Calculated properties

Compound; Symmetry; System; Theory; Formation energy [eV/atom]
Ti-Fe-Ru compound Ti3Fe2Ru; P4/mmm; -; r2SCAN; -0.42
Ag-In-Sn compound AgIn6Sn; P4/mmm; -; PBEsol; 0.03
Si0.733Tc0.267C; F-43m; random alloy; r2SCAN; 0.10
GaAl3P3Sb; R3m; -; r2SCAN+D3(BJ); -0.50